compound; space group; functional; remark; result
hexagonal TlNbSe2; P-6m2; r2SCAN; -; "volume of the conventional unit cell (4 atoms) 92.40 Å³; volume per atom 23.10 Å³"
monoclinic TaW2Ti4Nb2; C2/m; MACE-MPA-0 (machine-learned potential); -; volume of the unit cell (Z = 2) 308.5 Å³
orthorhombic GeSb2Se2Te2; Imm2; PBEsol; -; volume of the conventional unit cell (14 atoms) 399.5 Å³
orthorhombic Zn4Te3Se; Amm2; PET-OMAD-S (machine-learned potential); -; "unit cell volume 425.2 Å³; number of formula units Z 2"
ceria (CeO2); -; r2SCAN; -; "unit cell volume (12 atoms) 160.5 Å³; volume per atom 13.38 Å³"
rhombohedral NaCuFe4O8; R3m; r2SCAN; -; unit cell volume (hexagonal axes, Z = 3) 457.0 Å³
GaAl2B2As5; Imm2; LDA; -; "cell volume 367.4 Å³; number of atoms in the cell 20"
orthorhombic Ba2Au2In; Immm; PET-MAD-S 1.6 (machine-learned potential); -; unit cell volume (Z = 2) 308.6 Å³
monoclinic Ag2CuAl9; C2/m; PBEsol; -; volume of the unit cell (Z = 2) 381.6 Å³
trigonal InSnSe3; P-31m; r2SCAN+D3(BJ); -; "cell volume V 278.1 Å³; number of atoms in the cell 10"
Sr2IrNi; R3m; rVV10; -; conventional cell volume (hexagonal axes, Z = 3) 367.7 Å³
tetragonal silicon ditelluride; I-42d; LDA; doubtful: it relaxed to a cell whose proportions differ from the given one's by over 8%; "volume of the unit cell 365.1 Å³; number of atoms in the cell 12"